| Formula | Space group | Method | Result |
|---|---|---|---|
| CuSn2 | Fm-3m | MS-B86bl | volume of the unit cell 264.6 Å³; number of formula units Z 4 |
| trigonal C2H | P-3m1 | r2SCAN | unit cell volume 38.94 Å³; number of atoms in the cell 6 |